{"formula": "NiPtS2Br2", "sg": "R-3m", "xc": "r2SCAN+rVV10", "free path beyond which half of the heat is carried at 300 K by the Boltzmann equation in r2SCAN [nm]": 114.0, "share of the heat-carrying phonons' scattering that is by four-phonon collisions at 300 K by the Boltzmann equation in r2SCAN [%]": 8.7}